Simulation summary

GGA-PBEsol gives GeMg$_2$Se$_6$Si [R3, rhombohedral] (remark: doubtful: the gap is so narrow that the bands may be inverted) an electron effective mass m* of 0.30 m_e.

r2SCAN+rVV10 predicts that Al$_2$Ba$_5$S$_8$ [Cmce, orthorhombic] has an electron effective mass m* of 0.99 m_e.

r²SCAN predicts that CLi$_2$O$_7$PSb [P2$_1$/m, monoclinic] has an electron effective mass m* of 1.50 m_e.

r²SCAN predicts that Al$_2$B$_3$HO$_8$ [Pnma, orthorhombic] has an electron effective mass m* of 0.62 m_e.

r2SCAN+U predicts that CaY2VO6 [P1] has an electron effective mass m* of 16.00 m_e.

HLE17 gives Mg2Cd2HgTe5 [R3m] an electron effective mass m* of 0.13 m_e.

r2SCAN+rVV10 gives BrI$_2$Ir [C2/m, monoclinic] an electron effective mass m* of 0.98 m_e.

r²SCAN gives InRbS$_4$Y$_2$ [P-6m2, hexagonal] (remark: doubtful) an electron effective mass m* of 1.49 m_e.

r2SCAN+rVV10 gives AlAuSe$_2$ [C2, monoclinic] an electron effective mass m* of 0.38 m_e.

GGA-PBEsol gives Ga4P2SbAs [Pm] (2 + 2 superlattice) (remark: doubtful: the gap is so narrow that the bands may be inverted) an electron effective mass m* of 0.13 m_e.

r2SCAN+rVV10 predicts that Cl$_6$KNb [C2/c, monoclinic] has an electron effective mass m* of 3.20 m_e.

HSE gives Cd$_4$MgS$_3$Se$_2$ [R3m, rhombohedral] an electron effective mass m* of 0.16 m_e.

GGA-PBEsol predicts that InLuSe$_2$ [R-3m, rhombohedral] has an electron effective mass m* of 0.54 m_e.

r²SCAN gives LaOSe [I4/mmm, tetragonal] an electron effective mass m* of 0.64 m_e.

r2SCAN+rVV10 predicts that C$_6$H$_8$N$_{10}$ [P2$_1$/c, monoclinic] has an electron effective mass m* of 3.80 m_e.

r2SCAN+rVV10 gives Br$_2$IIn [C2/m, monoclinic] an electron effective mass m* of 1.10 m_e.